Formula & Symmetry & Method & Result \\
\hline
half-Heusler SnAuMg & - & AM05+SOC & volume of the unit cell 262.8 Å³; number of atoms in the cell 12; volume per atom 21.90 Å³ \\
La2SbSe & C2/m, #12 & HSE06 hybrid DFT & cell volume 251.3 Å³; number of atoms in the cell 8 \\
InF & I4/mmm & r2SCAN+rVV10 & volume of the unit cell 181.6 Å³; number of formula units Z 4 \\
MgBeSi2As4 & I-4 & HSE06 hybrid DFT & unit-cell volume (16 atoms) 337.9 Å³ \\
NaAgGa2S4 (sodium silver gallium sulfide) & I-4, #82 & MACE-MPA-0+D3(BJ) (machine-learned potential) & cell volume (Z = 2) 350.9 Å³ \\
intermetallic Sc4HfTiIn6 & I4/mmm, #139 & HISS & unit cell volume (24 atoms) 517.5 Å³ \\
AgSeF6 & Fm-3m & PET-MAD-S 1.6 (machine-learned potential) & volume of the conventional unit cell (Z = 4) 577.5 Å³; volume per atom 18.05 Å³ \\
Nb4WSe10 & Cmcm & r2SCAN+rVV10 & conventional cell volume (Z = 4) 1309 Å³; volume per atom 21.82 Å³ \\
NbMo3 & R-3m & r2SCAN meta-GGA & unit cell volume (hexagonal axes, Z = 3) 194.0 Å³ \\
intermetallic EuSn & Cmcm, #63 & r2SCAN meta-GGA & unit cell volume 257.8 Å³; number of formula units Z 4 \\
intermetallic YRuIn5 & P4/mmm, #123 & TM & volume of the conventional unit cell (Z = 1) 156.4 Å³ \\
KBaYB2O6 & R3m, #160 & r2SCAN meta-GGA & volume of the conventional unit cell (hexagonal axes, 33 atoms) 453.4 Å³ \\
AlBP2 & P-4m2, #115 & PBE+rVV10L & volume of the conventional unit cell (Z = 1) 63.65 Å³ \\
Ta2WC3 & P-3m1 & r2SCAN meta-GGA & unit cell volume (6 atoms) 65.37 Å³ \\
GaHo4SbS9 & Aea2, #41 & r2SCAN meta-GGA & unit cell volume 2605 Å³; number of atoms in the cell 120 \\
ScAlO3 & R-3c & DFT (PBEsol) & unit cell volume (hexagonal axes, Z = 6) 282.6 Å³ \\
Ba2TiMoO6 (barium titanium molybdenum oxide) & Fm-3m, #225 & DFT-LDA & volume of the unit cell (Z = 4) 495.3 Å³; volume per atom 12.38 Å³ \\
Ti2HfC2N & P-3m1, #164 & PET-OMat-S (machine-learned potential) & cell volume V 64.74 Å³; number of atoms in the cell 6; volume per atom 10.79 Å³ \\
thorium ditelluride (ThTe2) & P-3m1, #164 & r2SCAN+rVV10 & conventional cell volume 120.1 Å³; number of formula units Z 1 \\
β-cristobalite SiO2 & I-42d & N12 & volume of the unit cell (12 atoms) 191.1 Å³ \\
K3NdTm2S6 (potassium neodymium thulium sulfide) & C2/m, #12 & r2SCAN+rVV10 & volume of the unit cell 613.7 Å³; number of atoms in the cell 24 \\
In2AlGaSe4 (indium aluminum gallium selenide) & C2, #5 & MACE-MPA-0 (machine-learned potential) & volume of the conventional unit cell 452.9 Å³; number of atoms in the cell 16 \\
W2Mo2Si7Ge & I4mm & PET-MAD-S 1.6 (machine-learned potential) & volume of the conventional unit cell 324.4 Å³; number of atoms in the cell 24 \\
Zr3PbO8 (zirconium lead oxide) & C222, #21 & SevenNet-l3i5 (machine-learned potential) & unit cell volume 365.9 Å³; number of atoms in the cell 24; volume per atom 15.25 Å³ \\